PBEsol+DMFT run on CrRh3 (space group Pm-3m), ε_biax = +2% in the (001) plane, all other strains zero finished: largest lasting moment of a d shell in the paramagnet = 1.936 μB, largest instantaneous moment of a d shell = 2.799 μB, mass enhancement of the quasiparticles = 2.801
r2SCAN with spin–orbit coupling run on scheelite-type SrMoO4 (space group I41/a), electrons finished: Seebeck coefficient at 900 K (doping 1e+18 per cm³) = -790 μV/K, Seebeck coefficient at 900 K (doping 1e+19 per cm³) = -592 μV/K, Seebeck coefficient at 900 K (doping 1e+20 per cm³) = -395 μV/K, Seebeck coefficient at 900 K (doping 1e+21 per cm³) = -206 μV/K
DFT-PBEsol run on HgZnCdSe3 (space group Cc), +2% strain along [010], no Poisson relaxation finished: energy relative to the unstrained cell = 2.759 meV/atom, uniaxial stress, positive in tension = 1.661 GPa
SG4 run on MgHgZnS3(010) surface (space group Imm2), 4.0 Å slab finished: surface electron affinity = 3.72 eV